CaYCu4Si4 (P4/mmm) by r²SCAN -> volume of the conventional unit cell 157.8 Å³, number of atoms in the cell 10
Cs2PbCoBr6 (C2/m) by r2SCAN+U+rVV10 -> unit cell volume (Z = 2) 700.8 Å³
SnTa2CGe2 (P3m1, no. 156) by rev-vdW-DF2 -> cell volume V 114.5 Å³, number of atoms in the cell 6, volume per atom 19.09 Å³
AlAg (P4/nmm, no. 129) by GGA-PBEsol -> unit-cell volume (Z = 2) 64.98 Å³
Ca2LaTaO6 (C2/m, no. 12) by AM05 -> unit-cell volume (20 atoms) 284.1 Å³
Si9C (Imm2, no. 44) by MACE-MPA-0 (machine-learned potential) -> unit cell volume 364.0 Å³, number of formula units Z 2
CdSnGe2P3As (P1, no. 1) by GGA-PBEsol -> unit cell volume (8 atoms) 177.5 Å³
SrAgI2Br (C2, no. 5) by SevenNet-0+D3(BJ) (machine-learned potential) -> volume of the conventional unit cell 699.2 Å³, number of atoms in the cell 20
KYS2 (R-3m, no. 166) by MACE-MPA-0 (machine-learned potential) -> conventional cell volume (hexagonal axes) 315.7 Å³, number of atoms in the cell 12, volume per atom 26.31 Å³
Ni7Cu2 (C2/m, no. 12) by HSE (remark: doubtful: the cell isn't fully relaxed) -> volume of the conventional unit cell 212.9 Å³, number of atoms in the cell 18
NaInZrF6 (P312, no. 149) by HISS -> unit cell volume 173.8 Å³, number of atoms in the cell 9
zinc-blende GaP (F-43m) by SCAN -> unit cell volume (Z = 4) 162.2 Å³
YScSn (I4/mmm, no. 139) by GGA-PBEsol -> volume of the unit cell (12 atoms) 307.8 Å³
ZnO (P63mc, no. 186) by GGA-PBE -> cell volume 147.8 Å³, number of atoms in the cell 12
LaAuIn3 (I4mm, no. 107) by PET-OMAD-S (machine-learned potential) -> unit cell volume (10 atoms) 249.9 Å³
MnFeGa2 (P4/mmm) by r²SCAN (remark: doubtful) -> cell volume V (Z = 1) 53.97 Å³
Li3DyS3 (Pm, no. 6) by r²SCAN -> unit cell volume (28 atoms) 544.0 Å³
ordered Hf0.5Ti0.5O2 (P21, no. 4) by SevenNet-0 (machine-learned potential) -> volume of the unit cell (12 atoms) 125.2 Å³, volume per atom 10.43 Å³
Ca2RhNiZn (Cm, no. 8) by HSE -> cell volume 198.0 Å³, number of atoms in the cell 10, volume per atom 19.80 Å³
SrMg2P2 (P-3m1, no. 164) by GGA-PBEsol -> volume of the unit cell 113.8 Å³, number of atoms in the cell 5, volume per atom 22.75 Å³
PdC (Fm-3m) by CHGNet 0.3.0 (machine-learned potential) -> unit cell volume 87.49 Å³, number of formula units Z 4
TaVN (P4/nmm, no. 129) by WC -> volume of the conventional unit cell 68.48 Å³, number of formula units Z 2, volume per atom 11.41 Å³
1T-TaSe2 (P-3m1, no. 164) by r2SCAN+rVV10 -> volume of the conventional unit cell 66.35 Å³, number of formula units Z 1
Sr3In2Ge2 (Immm) by r²SCAN -> conventional cell volume (Z = 2) 429.2 Å³, volume per atom 30.66 Å³